Simulation summary

TlRhSnBr₆ (space group No. 1) | vdW-DF-cx | net magnetic moment μ: 0.00 μ_B/atom
KBiOCl₂ (space group No. 63) | r²SCAN | net magnetic moment μ: 0.00 μ_B/atom
NaAlS₂ (space group No. 122) | r2SCAN+rVV10 | net magnetic moment μ: 0.00 μ_B/atom
LiCo2O4 (space group Imma) | r2SCAN+U | net magnetic moment μ: 0.00 μ_B/atom
CoMnSe₃ (space group No. 161) | r²SCAN | net magnetic moment μ: 0.80 μ_B/atom
ScSeCl (space group Pmmn) | r2SCAN+D4 | net magnetic moment μ: 0.00 μ_B/atom
IrBe₂Al (space group No. 225) | PBE | net magnetic moment μ: 0.00 μ_B/atom
UB2O6 (space group Cm) | r2SCAN+rVV10 | net magnetic moment μ: 0.00 μ_B/atom
Rh₅B₄ (space group No. 194) | r²SCAN | net magnetic moment μ: 0.00 μ_B/atom
Zn(BF4)2 (space group P-3) | r2SCAN+rVV10 | net magnetic moment μ: 0.00 μ_B/atom
AlS (aluminum monosulfide) (space group No. 164) | r2SCAN+rVV10 | net magnetic moment μ: 0.00 μ_B/atom
MoIBr₂ (space group No. 63) | r2SCAN+U+rVV10 | net magnetic moment μ: 0.00 μ_B/atom
NaPF₆ (sodium hexafluorophosphate) (space group No. 166) | HSE06 | net magnetic moment μ: 0.00 μ_B/atom
CaV₃Sb₄ (space group No. 69) | r2SCAN+rVV10 | net magnetic moment μ: 0.21 μ_B/atom
Ge₂Se₃ (space group No. 4) | r2SCAN+rVV10 | net magnetic moment μ: 0.00 μ_B/atom
KRhHg₃ (space group No. 221) | PBE | net magnetic moment μ: 0.00 μ_B/atom
Ge(OH)₂ (space group No. 164) | r2SCAN+rVV10 | net magnetic moment μ: 0.00 μ_B/atom
hexagonal magnesium boron nitride | r2SCAN+rVV10 | net magnetic moment μ: 0.00 μ_B/atom
Ta4As3Te2 (space group R3m) | r2SCAN+rVV10 | net magnetic moment μ: 0.00 μ_B/atom
Zr₄Os₅Al (space group No. 166) | PBE | net magnetic moment μ: 0.00 μ_B/atom
Si₃Br₂Cl₅ (space group No. 2) | r2SCAN+D4 | net magnetic moment μ: 0.00 μ_B/atom
Sr2HfZrO6 (space group P21/c) | r²SCAN | net magnetic moment μ: 0.00 μ_B/atom
β-lanthanum pentaborate | r²SCAN | net magnetic moment μ: 0.00 μ_B/atom
In₂SiS₄ (space group No. 82) | r²SCAN | net magnetic moment μ: 0.00 μ_B/atom